Simulation summary

r²SCAN+rVV10 with HSE06 band edges predicts that I-42d ZnSnP2(110) on Fd-3m Ge(110) (remark: not checked against measurements) has a valence band offset E_v(film) − E_v(substrate) of -0.90 eV and a conduction band offset E_c(film) − E_c(substrate) of 0.15 eV.
r²SCAN+rVV10 with HSE06 band edges predicts that orthorhombic Si2CN4(100)/C54 RuAl2(111) has a valence band offset E_v(film) − E_v(substrate) of -3.30 eV and a conduction band offset E_c(film) − E_c(substrate) of 1.87 eV.
r²SCAN+rVV10 with HSE06 band edges gives Fm-3m CsF(110) on R3m InGaZnO4(11-20) a valence band offset E_v(film) − E_v(substrate) of -1.16 eV and a conduction band offset E_c(film) − E_c(substrate) of 3.20 eV.
r²SCAN+rVV10 with HSE06 band edges predicts that tetragonal TlInSe2(100)/tetragonal CuInSe2(101) has a valence band offset E_v(film) − E_v(substrate) of -0.342 eV and a conduction band offset E_c(film) − E_c(substrate) of -0.135 eV.
r²SCAN+rVV10 with HSE06 band edges predicts that orthorhombic LaLuO3(100)/cubic AgCl(100) has a valence band offset E_v(film) − E_v(substrate) of -0.00868 eV and a conduction band offset E_c(film) − E_c(substrate) of 4.19 eV.
r²SCAN+rVV10 with HSE06 band edges gives F-43m TiNiSn(110) on F-43m GaAs(110) a valence band offset E_v(film) − E_v(substrate) of 0.512 eV and a conduction band offset E_c(film) − E_c(substrate) of -0.198 eV.
r²SCAN+rVV10 with HSE06 band edges predicts that cubic Ar(100)/hexagonal InN(10-10) has a valence band offset E_v(film) − E_v(substrate) of -5.33 eV and a conduction band offset E_c(film) − E_c(substrate) of 4.39 eV.
r²SCAN+rVV10 with HSE06 band edges predicts that monoclinic La2SiO5(010)/scheelite-type CaZnF4(101) has a valence band offset E_v(film) − E_v(substrate) of 2.51 eV and a conduction band offset E_c(film) − E_c(substrate) of 0.93 eV.
r²SCAN+rVV10 with HSE06 band edges gives monoclinic Ag2SiS3(001)/cubic K2PtCl6(100) a valence band offset E_v(film) − E_v(substrate) of 1.76 eV and a conduction band offset E_c(film) − E_c(substrate) of 1.34 eV.
r²SCAN+rVV10 with HSE06 band edges predicts that cubic ZnTe(110)/cubic Na2Se(111) has a valence band offset E_v(film) − E_v(substrate) of -0.556 eV and a conduction band offset E_c(film) − E_c(substrate) of -1.47 eV.
r²SCAN+rVV10 with HSE06 band edges predicts that P-4m2 AlInAs2(100) [zincblende (110)] on I-42d CuGaS2(101), fit 3 has a valence band offset E_v(film) − E_v(substrate) of 0.508 eV and a conduction band offset E_c(film) − E_c(substrate) of -0.277 eV.
r²SCAN+rVV10 with HSE06 band edges predicts that F-43m AlAs(110) on F-43m BeTe(110) has a valence band offset E_v(film) − E_v(substrate) of -0.25 eV.